Computed values

Within r2SCAN, HfZr4Ru5 in P4/mmm is found to have an intraband plasma frequency of 4.42 eV, a vF,rms of 7.59 ×10⁵ m/s, an electrical resistivity times electron MFP of 19.9 ×10⁻¹⁶ Ω m², a lowest Drude plasma frequency of 4.23 eV, a largest principal plasma frequency of 4.51 eV and a figure of merit ρλ along the optimal transport axis of 19.3 ×10⁻¹⁶ Ω m².
Ge1 Mn3 Sc1 Ti1 in P63mc, no. 186 was studied in PBEsol, where its B0 equals 190 GPa.
Within r2SCAN, O20 Sn3 Ti7 in Cmmm, no. 65 is found to have a cell volume per atom of 10.9 Å³ per atom.
Within PBEsol, Sc4V23NiGe24 in C2 is found to have a shear elastic modulus of 106 GPa and a Young's modulus of elasticity of 259 GPa.
The 121Sb nuclear gamma resonance (NGR) spectrum of C10H16BrN2S4Sb in P-1, no. 2 was studied in r²SCAN+rVV10, where its chemical isomer shift of antimony with respect to InSb equals -5.64 mm/s, its quadrupolar coupling constant at the Sb nucleus equals 7.89 mm/s, its electric field gradient Vzz at Sb equals -18.0 ×10²¹ V/m² and its ηQ(Sb) equals 0.11.
Within r2SCAN, yttrium aluminum gallium garnet (Y3Ga3Al2O12) is found to have a mass density of 5.34 g/cm^3, a decomposition energy (negative if stable) of -7 meV per atom and a cohesive energy of the solid of 6.24 eV per atom.
Within r2SCAN, Pt4 Sb4 Ti2 Zr1 in I-42m, no. 121 is found to have an average net Bader charge per Zr atom of 1.76 e, an average net Bader charge per Ti atom of 1.56 e, an average net Bader charge per Pt atom of -1.42 e and an average net Bader charge per Sb atom of 0.20 e.
Se8 Si1 V4 in F-43m, no. 216 was studied in r2SCAN (remark: metallic, and in good metals electrons carry most of the heat), where its ratio of bulk modulus to shear modulus equals 1.45, its longitudinal acoustic velocity equals 4.52 km/s, its transverse elastic wave velocity vt equals 2.71 km/s, its Debye sound velocity vD equals 3.00 km/s, its Debye temperature θD equals 325 K and its minimum lattice thermal conductivity equals 0.73 W/m-K.